DFT results

GaLu2Te (space group No. 166) was studied in PBEsol, where its bulk modulus equals 67 GPa.

Within r2SCAN, AlCo2U2 (space group No. 127) is found to have a bulk modulus of 109 GPa.

Within r2SCAN, IrMn3 (space group No. 123) is found to have a bulk modulus of 142 GPa.

Within r²SCAN+rVV10, Bi2S4Sr3Te2 (space group No. 166) is found to have a bulk modulus of 38 GPa.

Within r2SCAN, CuPt2Sn (space group No. 123) is found to have a bulk modulus of 194 GPa.

Within r2SCAN, NiPd3Y4 (space group No. 6) is found to have a bulk modulus of 88 GPa.

Te4Ti2Zn (space group No. 227) was studied in r2SCAN, where its bulk modulus equals 55 GPa.

Cu2ZnGeSe3Te (space group Cm) was studied in PET-OMat-S (machine-learned potential), where its bulk modulus equals 56 GPa.